Task: estimate the r2SCAN result for tetragonal Lu$_{2}$Pb$_{2}$Tl (space group P4/mbm).
Answer: magnetic moment 0.00 μB/formula unit

Q: What does mBEEF give for tetragonal FeTa$_{5}$ (space group P4/mmm) (remark: other calculations of this phase find no net moment)?
A: The magnetic moment is 0.56 μB/formula unit.

Task: estimate the r2SCAN result for cubic AlNi$_{2}$Zn (space group Fm$\bar{3}$m).
Answer: magnetic moment 0.00 μB/formula unit

Q: What does r2SCAN give for ErSc(BO3)2 (space group R-3) (remark: 4f moments left out)?
A: The magnetic moment is 0.00 μB/formula unit.

Task: estimate the r²SCAN+rVV10 result for CsEuS2 (space group P63/mmc).
Answer: magnetic moment 6.0 μB/formula unit

Task: estimate the r²SCAN+rVV10 result for monoclinic Ag$_{4}$PtSe$_{3}$ (space group C2/c).
Answer: magnetic moment 0.00 μB/formula unit

Q: What does HSEsol give for Magnéli phase O$_{7}$V$_{4}$?
A: The magnetic moment is 6.00 μB/formula unit.

Task: estimate the r2SCAN result for Ti5Be2B4 (space group Immm).
Answer: magnetic moment 0.00 μB/formula unit

Task: estimate the r²SCAN+rVV10 result for tetragonal O$_{4}$Pb$_{2}$ThXe (space group P4/mmm).
Answer: magnetic moment 0.00 μB/formula unit

Task: estimate the WC result for orthorhombic CdCu$_{2}$S$_{2}$Se$_{2}$V (space group Fmm2) (remark: another spin order may be lower).
Answer: magnetic moment 1.00 μB/formula unit

Task: estimate the HSE06 result for tetragonal Al$_{2}$BeTe$_{4}$ (space group I$\bar{4}$).
Answer: magnetic moment 0.00 μB/formula unit

Q: What does r2SCAN give for cubic MgMo$_{2}$O$_{7}$ (space group Pa$\bar{3}$)?
A: The magnetic moment is 0.00 μB/formula unit.